[PET-OMat-S (machine-learned potential)] ScSnTe (P4/nmm), at 1 GPa: lowest zone-center optical phonon frequency (negative if imaginary) = 34.28 1/cm
[HSE] C11b Cr2Al (I4/mmm), -0.8% biaxial strain in the (110) plane: lowest zone-center optical phonon frequency (negative if imaginary) = 251.8 1/cm
[r²SCAN] L21 AlCu2Ti, -1.6% isotropic strain within the (001) plane: lowest zone-center optical phonon frequency (negative if imaginary) = 147.1 1/cm
[GGA-PBEsol] AgSeTl (Pnma, No. 62): lowest zone-center optical phonon frequency (negative if imaginary) = 23.28 1/cm
[SevenNet-0 (machine-learned potential)] cubic barium disilicide, +0.75% isotropic strain within the (001) plane: lowest zone-center optical phonon frequency (negative if imaginary) = 32.73 1/cm
[SG4] BrFTl2 (R-3m, No. 166): lowest zone-center optical phonon frequency (negative if imaginary) = 32.58 1/cm, ε∞ (isotropic average) = 5.482, mean long-wavelength refractive index = 2.341
[PET-MAD-S 1.6 (machine-learned potential)] Ga3Al2P2N3 (R3m): lowest zone-center optical phonon frequency (negative if imaginary) = 67.82 1/cm
[SevenNet-l3i5 (machine-learned potential)] ordered ZnS0.8Se0.2 (R3m, No. 160): lowest zone-center optical phonon frequency (negative if imaginary) = 41.90 1/cm
[r²SCAN] Nb2NiSi2 (Immm, No. 71): lowest zone-center optical phonon frequency (negative if imaginary) = 123.7 1/cm
[GGA-PBEsol] Co3Pd2Si5 (P4/mmm, No. 123): lowest zone-center optical phonon frequency (negative if imaginary) = 32.83 1/cm
[r²SCAN] Br6RbV (C2/m, No. 12): lowest zone-center optical phonon frequency (negative if imaginary) = 29.61 1/cm
[r²SCAN] In2P2S2Te5Se (P1): lowest zone-center optical phonon frequency (negative if imaginary) = 29.67 1/cm
[GGA-PBEsol] 10H-SiC (P3m1), at 8 GPa: lowest zone-center optical phonon frequency (negative if imaginary) = 89.93 1/cm, ε∞ (isotropic average) = 7.106, mean long-wavelength refractive index = 2.666, Δn (ne − no) = 0.053 [experiment: SiC (3C, F-43m) at ambient pressure: electronic permittivity 6.38 (298 K); SiC (phase not stated) at ambient pressure: refractive index 2.6 (at 1060 nm, 298 K); SiC (α (4H or 6H)) at ambient pressure: size of the birefringence 0.043 (single crystal, at 589 nm)]
[PET-MAD-S 1.6 (machine-learned potential)] In2Sc3N5 (C2/m), on the lattice of Y2Sc3N5: lowest zone-center optical phonon frequency (negative if imaginary) = 113.9 1/cm
[GGA-PBEsol] Au3Ca2Ga (Pmm2, No. 25): lowest zone-center optical phonon frequency (negative if imaginary) = 48.55 1/cm
[MACE-MPA-0 (machine-learned potential)] CdGeO4Sn (Pmc21, No. 26) (remark: doubtful: it relaxed to a cell whose proportions differ from the given one's by over 8%): lowest zone-center optical phonon frequency (negative if imaginary) = 48.19 1/cm
[SevenNet-l3i5+D3(BJ) (machine-learned potential)] Cl5Cs4Tl (I4, No. 79): lowest zone-center optical phonon frequency (negative if imaginary) = 29.05 1/cm
[HSE] BCo3Zr (Pm-3m, No. 221): lowest zone-center optical phonon frequency (negative if imaginary) = 152.6 1/cm
[r²SCAN] ordered Ta0.5Nb0.5Ru2Pt (I4/mmm, No. 139): lowest zone-center optical phonon frequency (negative if imaginary) = 80.57 1/cm
[MACE-MPA-0 (machine-learned potential)] MnPtSi2 (P21, No. 4): lowest zone-center optical phonon frequency (negative if imaginary) = 54.67 1/cm
[GGA-PBEsol] Ba2LaZrO6 (C2/m), at 4 GPa: lowest zone-center optical phonon frequency (negative if imaginary) = 59.52 1/cm
[SevenNet-0 (machine-learned potential)] BNa2O4Sc (I-4, No. 82): lowest zone-center optical phonon frequency (negative if imaginary) = 138.1 1/cm
[HSE] CuMgTiZn (F-43m, No. 216), +3% biaxial strain parallel to (110), zero out-of-plane strain: lowest zone-center optical phonon frequency (negative if imaginary) = 102.0 1/cm
[GFN1-xTB (tight binding)] ordered In0.5Ga0.5N (R3m, No. 160): lowest zone-center optical phonon frequency (negative if imaginary) = 52.84 1/cm
[DFT-LDA] AgIn3As2S2 (P-4m2): lowest zone-center optical phonon frequency (negative if imaginary) = 34.75 1/cm
[HSE] VMoN (P4/nmm): lowest zone-center optical phonon frequency (negative if imaginary) = 129.3 1/cm
[r²SCAN] Ga2MgSb4Si (I-42m, No. 121): lowest zone-center optical phonon frequency (negative if imaginary) = 56.41 1/cm
[PET-MAD-S 1.6 (machine-learned potential)] ordered Ga0.8Al0.2P0.6Sb0.4 (Imm2, No. 44): lowest zone-center optical phonon frequency (negative if imaginary) = 51.79 1/cm
[r²SCAN] Al2In2N3P (Cm, No. 8): lowest zone-center optical phonon frequency (negative if imaginary) = 90.68 1/cm
[HSE] Pd2AuZn3 (P4/mmm), at 10 GPa: lowest zone-center optical phonon frequency (negative if imaginary) = 71.67 1/cm
[EAM (force field)] Pd5Ag (P4/mmm): lowest zone-center optical phonon frequency (negative if imaginary) = 61.00 1/cm
[r²SCAN] S2Sc (C2/m, No. 12): lowest zone-center optical phonon frequency (negative if imaginary) = 116.5 1/cm, ε∞ (isotropic average) = 8.010, mean long-wavelength refractive index = 2.830